Crystal & Symmetry & System & Theory & net spin moment [μB per atom] \\
\hline
trigonal Lu$_{2}$In$_{4}$O$_{9}$ & P$\bar{3}$c1 & - & DFT-r2SCAN & 0.00 \\
rhombohedral CdReF$_{6}$ & R$\bar{3}$ & - & DFT-r2SCAN & 0.00 \\
cubic KVF$_{3}$ & Pm$\bar{3}$m & same cell size and shape as KMgF$_{3}$ & DFT-r2SCAN & 0.60 \\
tetragonal Hf$_{3}$Co$_{4}$NiB$_{2}$ & P4/mbm & - & DFT-r2SCAN & 0.32 \\
CaRh2Si2 & I4/mmm & - & DFT-r2SCAN & 0.00 \\
rhombohedral Cs$_{5}$Pb$_{3}$F$_{15}$ & R3m & - & r2SCAN+rVV10 & 0.00 \\
rhombohedral Li$_{6}$HgBi & R$\bar{3}$m & - & r2SCAN+rVV10 & 0.00 \\
rhombohedral BiBr$_{3}$ & R$\bar{3}$c & - & r2SCAN+rVV10 & 0.00 \\
monoclinic La$_{2}$MgZrO$_{6}$ & P2$_{1}$/m & - & DFT-r2SCAN & 0.00 \\
cubic PtSbSe & P2$_{1}$3 & - & DFT-r2SCAN & 0.00 \\
KZrS2 & R-3m & - & DFT-r2SCAN & 0.00 \\
orthorhombic YPt$_{2}$Si & Pnma & - & DFT-PBE & 0.00 \\
O-form P$_{2}$O$_{5}$ & - & - & DFT-HSE06 & 0.00 \\
orthorhombic KBa$_{2}$NPo & Cmcm & - & DFT-r2SCAN & 0.00 \\
rhombohedral BiCl$_{3}$ & R$\bar{3}$ & - & r2SCAN+rVV10 & 0.00 \\
tetragonal Rb$_{2}$MgBiBr & P4/nmm & - & rev-vdW-DF2 & 0.00 \\